Simulation summary

At the r2SCAN meta-GGA level, orthorhombic Cr₂Se₂Br (space group Pnma) shows a volume of the unit cell of 434.6 Å³ and a number of formula units Z of 4.

At the r2SCAN meta-GGA level, monoclinic Ca₂Zn₃Ga (space group Cm) shows a unit cell volume (12 atoms) of 248.6 Å³ and a volume per atom of 20.72 Å³.

According to HSE06 hybrid DFT, orthorhombic Mn₂Fe₂HfZrSi₄ (space group C222) has a unit cell volume (20 atoms) of 298.9 Å³.

According to DFT (PBE), tetragonal Mg₂ZrTiO₆ (space group I4/m) has a cell volume V (20 atoms) of 232.8 Å³.

At the DFT (PBEsol) level, rhombohedral Ga₃Al₄P₆As (space group R3m) shows a unit cell volume (hexagonal axes) of 867.6 Å³ and a number of atoms in the cell of 42.

At the r2SCAN meta-GGA level, tetragonal Ti₃MnFe₂ (space group P4/mmm) shows a volume of the unit cell (6 atoms) of 77.48 Å³.

According to vdW-DF2, hexagonal LaY₃ (space group P6̄m2) has a conventional cell volume of 142.5 Å³ and a number of atoms in the cell of 4.

According to r²SCAN+U, triclinic KNi₃AlSi₃O₁₀(OH)₂ (space group P1) has a unit-cell volume (22 atoms) of 248.4 Å³.

According to r²SCAN+rVV10, monoclinic MoCrO₆ (space group Pm) has a conventional cell volume of 113.4 Å³ and a number of formula units Z of 1.

At the r2SCAN meta-GGA level, monoclinic RuSbS (space group P2₁/c) shows a unit cell volume (Z = 4) of 222.0 Å³.

At the HSE06 hybrid DFT level, monoclinic Cd₃In₃P₃Se₂S (space group Cm) shows a unit-cell volume of 639.9 Å³, a number of formula units Z of 2 and a volume per atom of 26.66 Å³.

At the HSE06 hybrid DFT level, tetragonal K₂(ClF₄)(HF₂) (space group P4/mbm) shows a unit cell volume of 316.2 Å³ and a number of formula units Z of 2.

According to PBE+D3(BJ), monoclinic Ti₂S₂TeSe (space group Pm) has a volume of the unit cell of 124.0 Å³ and a number of formula units Z of 1.

According to r²SCAN0, trigonal Ca₃Cu₂Zn₂P₄ (space group P3̄m1) has a unit cell volume (11 atoms) of 206.0 Å³.

According to DFT (PBEsol), orthorhombic Pb₃Si₅ (space group Amm2) has a volume of the conventional unit cell (Z = 2) of 424.6 Å³.

At the r2SCAN meta-GGA level, RhCu5 (space group Pm) shows a unit cell volume of 72.04 Å³, a number of formula units Z of 1 and a volume per atom of 12.01 Å³.